Computed values

When Cu in Fm3̄m is calculated with DFT-r2SCAN, the unit cell volume is 45.89 Å³, the number of atoms in the cell is 4 and the volume per atom is 11.47 Å³.
When Co₂FeB₂ in P4/mbm is calculated with SevenNet-0 (machine-learned potential), the unit cell volume (10 atoms) is 85.56 Å³.
We ran r²SCAN+rVV10 on In₂SeS in R3m and found that its unit cell volume (hexagonal axes) is 297.6 Å³, its number of formula units Z is 3 and its volume per atom is 24.80 Å³.
We ran DFT-r2SCAN on Ba₆Os₂N₆O in R3̄ and found that its unit cell volume (hexagonal axes) is 980.2 Å³, its number of atoms in the cell is 45 and its volume per atom is 21.78 Å³.
When LaSbS3 in P21/c is calculated with HSE06+D3, the unit cell volume is 478.2 Å³ and the number of formula units Z is 4.
We ran DFT-r2SCAN on BeAl2O4 in Pnma and found that its unit cell volume is 227.9 Å³ and its number of formula units Z is 4.
We ran PET-MAD-S 1.6 (machine-learned potential) on NbMo₂ in P4/nmm and found that its unit cell volume (Z = 2) is 99.06 Å³.
When Sc5PtNi4 in P4/mmm is calculated with DFT-r2SCAN, the unit cell volume (10 atoms) is 160.4 Å³.
We ran DFT-r2SCAN on Na2SrSe2 in P-3m1 and found that its unit cell volume (5 atoms) is 139.1 Å³.
When W2ReS5Se in Cm is calculated with rev-vdW-DF2, the unit cell volume (Z = 2) is 327.7 Å³.
When Sc₂AlInN₄ in Cm is calculated with DFT-PBEsol, the unit cell volume is 174.9 Å³ and the number of formula units Z is 2.
We ran PBE+D3 on Ga3NAs2 in I-4m2 and found that its unit cell volume is 227.3 Å³ and its number of atoms in the cell is 12.
When SrCaHfZrO₆ in F4̄3m is calculated with DFT-r2SCAN, the unit cell volume (40 atoms) is 555.5 Å³.
We ran SevenNet-0 (machine-learned potential) on WMo₂ in Fmmm and found that its unit cell volume is 192.7 Å³ and its number of atoms in the cell is 12.
We ran DFT-HSE06 on Na₂NiGa₆Al₂₀O₄₁ in C2/m and found that its unit cell volume is 1375 Å³ and its number of atoms in the cell is 140.
We ran MACE-MPA-0 (machine-learned potential) on Bi₂Sb₂Se₃Te₃ in C2/m and found that its unit cell volume is 656.0 Å³ and its number of atoms in the cell is 20.
We ran r²SCANh on CsTlY₂Se₄ in P6̄m2 and found that its unit cell volume is 245.7 Å³ and its number of atoms in the cell is 8.
When GaAl₄N₂P₃ in I4̄m2 is calculated with MACE-MPA-0 (machine-learned potential), the unit cell volume is 317.5 Å³ and the number of formula units Z is 2.
When NaSnP in P63mc is calculated with optB86b-vdW, the unit cell volume is 152.6 Å³ and the number of atoms in the cell is 6.
When Ti2Pd2GeSi in R3m is calculated with DFT-PBEsol, the unit cell volume (hexagonal axes, 18 atoms) is 299.9 Å³.
When cubic Cs₂AgBiBr₆ is calculated with DFT-PBEsol, the unit cell volume is 1398 Å³, the number of formula units Z is 4 and the volume per atom is 34.96 Å³.
When La₂ScMg₅ in I4/mmm is calculated with DFT-r2SCAN, the unit cell volume is 429.4 Å³, the number of formula units Z is 2 and the volume per atom is 26.84 Å³.
When AlCu in P6/mmm is calculated with r²SCAN+D4, the unit cell volume is 88.28 Å³, the number of formula units Z is 3 and the volume per atom is 14.71 Å³.
When BaCaMg₄Bi₄ in Cmmm is calculated with PET-OMAD-S (machine-learned potential), the unit cell volume is 606.5 Å³, the number of formula units Z is 2 and the volume per atom is 30.32 Å³.